DFT results

1. Mo3TaZr2 in R-3m, no. 166: r²SCAN Zr-site V_zz 0.88 ×10²¹ V/m², η of the EFG at Zr 0.00, magnitude of e²qQ/h at the Zr site 3.73 MHz, highest zero-field quadrupole resonance frequency of the Zr nuclei 1.12 MHz, Ta-site V_zz -5.81 ×10²¹ V/m², η of the EFG at Ta 0.00